Calculated properties

formula	symmetry	case	theory	remark	result	measured
Li3TlZn4F12	Im-3	-	r²SCAN	-	mean net atomic charge of Li from Bader analysis 0.93 e; mean net atomic charge of Tl from Bader analysis 0.88 e; mean net atomic charge of Zn from Bader analysis 1.51 e; mean net atomic charge of F from Bader analysis -0.81 e	-
BiMgPaO₆	P312	-	r²SCAN	-	NN Mg–O separation 2.09 Å; NN Bi–O separation 2.10 Å; NN Pa–O separation 2.20 Å	-
MgZn₂CrN₄	Pmn2₁	at 600 K	r²SCAN	-	cubic anharmonicity of the forces at classical thermal amplitudes as a percentage of the harmonic term 22; four-phonon percentage of the total scattering rate of heat-carrying phonons 10; percentage contribution of tunneling to thermal conductivity 4	-
AlN₀.₉₆₇As₀.₀₃₃	P6₃mc	configurationally random alloy	r²SCAN	-	mean atomic volume 10.7 Å^3/atom	-
Ba₂SrAs₂	P-3m1	-	PET-OMat-S+D3(BJ) (machine-learned potential)	-	softest optical mode frequency at q = 0 (negative if unstable) 66.53 1/cm	-
Ba5Te4Se	Immm	-	r2SCAN+rVV10	-	convex hull distance ΔE_hull 12 meV per atom; cohesive energy of the solid 4.54 eV atom⁻¹; mass density 5.08 g/cc; formation energy E_f calculated with spin–orbit coupling (SOC) -2.153 eV atom⁻¹	-
Hf₂₇P₁₆	Immm	-	r²SCAN	-	DOS at the Fermi level (SOC included) 0.42 per eV per atom; binding energy per atom relative to free atoms (SOC included) 6.22 eV atom⁻¹	-
red bronze KMo₃O₉	-	-	r2SCANh	-	local spin moment on Mo 0.00 μ_B	-
Mo₁₂AlGe₃	Pmmm	-	r²SCAN	-	reflectivity (450 nm) 59 %; reflectivity (550 nm) 58 %; reflectivity (633 nm) 59 %; reflectivity (650 nm) 59 %	-
Na₃Y₂MnSe₆	C2/m	-	r²SCAN	-	n(Y 4d) per atom summed over filled states 1.8; n(Mn 3d) per atom summed over filled states 5.2; centre of gravity of the occupied Mn 3d states with respect to the Fermi energy -3.31 eV; n(Se 4p) per atom summed over filled states 4.9; centre of gravity of the occupied Se 4p states with respect to the Fermi energy -2.19 eV	-
FeCu₈	I4/mmm	(100)-oriented surface, 7.6 Å film	r²SCAN	not the ground state	magnetic moment per atom 0.36 μB/atom	-
CsMnI3	Pm-3m	-	r²SCAN	-	formation energy from the elements -1.35 eV atom⁻¹	-
LiV₂O₄	R-3m	-	r²SCAN	-	Curie point Tc 280 K; magnetic ordering temperature in the mean-field approximation 633 K; Weiss temperature θW 633 K; width of the magnon spectrum 317 meV	LiV2O4 (Fd-3m): Curie-Weiss temperature -37 K (metallic state)
Cs₂PuBr₆	Fm-3m	-	r2SCAN+U	-	magnitude of the Pu spin magnetic moment with spin-orbit coupling 3.82 μ_B	-
V₉Te₂Se₆	P1	-	LDA	doubtful: it includes the strain energy of another functional's geometry	formation energy from the elements -0.59 eV atom⁻¹	-
Sb4O7	P-1	-	GGA-PBEsol	-	static dielectric constant 30.4	-